compound  space group  functional  remark  formation energy [eV per atom]
Ta3Ir6Cu2Au  Immm, #71  LDA  doubtful: it includes the strain energy of another functional's geometry  -0.4
FeInUSe3  Cmcm, #63  r²SCAN+rVV10  -  -0.9
Y2SeH4  R-3m, #166  PBEsol  -  -1.1
Zr2CuGa3  Cm  r²SCAN  -  -0.6
Pd5AgP  P4/mmm, #123  r²SCAN  -  -0.3
Ce3Cu4Sn4  Immm, #71  r²SCAN  -  -0.5
CoNiZn4  Cmmm, #65  r²SCAN  -  -0.1
SrMgO4  C2, #5  r²SCAN  -  -1.9
Tl2Ta3NbO11  C222_1, #20  r²SCAN  -  -2.7
Nb4Si3  C2/c, #15  r²SCAN  -  -0.7
Cu2HgTiSe2Te2  C2  r²SCAN  -  -0.4
GeMoO5  Cmcm, #63  r²SCAN+U  -  -1.8